Simulation summary

RuTeZr in F$\bar{4}$3m, temperature: 300 by Boltzmann equation in r2SCAN → mean phonon thermal conductivity at 300 K calculated with the r2SCAN functional 18.6 W/(m K), lowest directional κ$_{L}$ at 300 K (r2SCAN, phonon BTE) 18.62 W/(m K), max-to-min anisotropy ratio of the phonon thermal conductivity at 300 K from r²SCAN BTE calculations 1.00, average phonon linewidth-to-frequency ratio at 300 K from the Boltzmann transport equation with r2SCAN 0.33 %, coherence fraction κ$_{C}$/(κ$_{P}$ + κ$_{C}$) at 300 K from r2SCAN BTE calculations 0.48 %
CsN$_{2}$V in Fd$\bar{3}$m, temperature: 300 by Boltzmann equation in r2SCAN → mean phonon thermal conductivity at 300 K calculated with the r2SCAN functional 8.5 W/(m K), lowest directional κ$_{L}$ at 300 K (r2SCAN, phonon BTE) 8.47 W/(m K), max-to-min anisotropy ratio of the phonon thermal conductivity at 300 K from r²SCAN BTE calculations 1.00, average phonon linewidth-to-frequency ratio at 300 K from the Boltzmann transport equation with r2SCAN 2.32 %, coherence fraction κ$_{C}$/(κ$_{P}$ + κ$_{C}$) at 300 K from r2SCAN BTE calculations 12.84 %
AlN$_{3}$Ra$_{3}$ in P6$_{3}$/m, temperature: 300 by Boltzmann equation in r2SCAN (remark: without scattering by electrons) → mean phonon thermal conductivity at 300 K calculated with the r2SCAN functional 2.11 W/(m K), lowest directional κ$_{L}$ at 300 K (r2SCAN, phonon BTE) 1.47 W/(m K), max-to-min anisotropy ratio of the phonon thermal conductivity at 300 K from r²SCAN BTE calculations 2.31
alpha-NiS, temperature: 300 by Boltzmann equation in r2SCAN (remark: without scattering by spins) → mean phonon thermal conductivity at 300 K calculated with the r2SCAN functional 6.1 W/(m K), lowest directional κ$_{L}$ at 300 K (r2SCAN, phonon BTE) 6.05 W/(m K), max-to-min anisotropy ratio of the phonon thermal conductivity at 300 K from r²SCAN BTE calculations 1.02